With PET-OMAD-S+D3(BJ) (machine-learned potential), we obtain for a nanosheet of WMoS2Se2 [Pm] (1 layer) a cleavage energy E_cl of 0.9 J/m^2.
With rVV10, we obtain for a nanosheet of B2CTe [R3m] (4 layers) a cleavage energy E_cl of 0.7 J/m^2.
With rev-vdW-DF2, we obtain for a sheet of H4CdZnO4 [P2/m] (2 layers) a cleavage energy E_cl of 0.5 J/m^2.
With DFT (LDA), we obtain for a sheet of 2H-PbI2 [P-3m1] (2 layers) a cleavage energy E_cl of 0.2 J/m^2.
With rVV10, we obtain for a nanosheet of boron nitride [P-6m2] (3 layers) a cleavage energy E_cl of 0.5 J/m^2.
Calculations on a nanosheet of cadmium dichloride [R-3m] (2 layers) with PET-OMat-S+D3(BJ) (machine-learned potential) yield a cleavage energy E_cl of 0.2 J/m^2.
Calculations on a nanosheet of ZrMoTeO8 [P3m1] (2 layers) with PBE+D3(BJ) yield a cleavage energy E_cl of 0.5 J/m^2.
With rev-vdW-DF2, we obtain for a nanosheet of carbon [R-3m] (2 layers) (remark: doubtful: the cells may differ in a second way, such as a distortion that only some of them made, so their differences needn't come from the stated change) a cleavage energy E_cl of 0.4 J/m^2.
With PBE+D3(BJ), we obtain for a nanosheet of W2S3Te [Pmn21] (1 layer) a cleavage energy E_cl of 0.6 J/m^2.
With PBE+D3(BJ), we obtain for a nanosheet of Bi4O4Cl3Br [Amm2] (1 layer) a cleavage energy E_cl of 0.4 J/m^2.
With rev-vdW-DF2, we obtain for a nanosheet of ScFeCl6 [R3] (1 layer) a cleavage energy E_cl of 0.2 J/m^2.
With PBE+D3(BJ), we obtain for a nanosheet of 2H-stannic sulfide (5 layers) a cleavage energy E_cl of 0.3 J/m^2.
Calculations on a nanosheet of SbGaSe2Te [R3m] (2 layers) with PBE+D3(BJ) yield a cleavage energy E_cl of 0.5 J/m^2.
Calculations on a nanosheet of In2SeS [P3m1] (3 layers) with PBE+D3(BJ) yield a cleavage energy E_cl of 0.3 J/m^2.
With PET-OMAD-S+D3(BJ) (machine-learned potential), we obtain for a nanosheet of BiSb3Se2Te4 [Pm] (2 layers) a cleavage energy E_cl of 0.7 J/m^2.
With PBE+D3(BJ), we obtain for a nanosheet of ZrTiN2Cl2 [Pmm2] (3 layers) a cleavage energy E_cl of 0.3 J/m^2.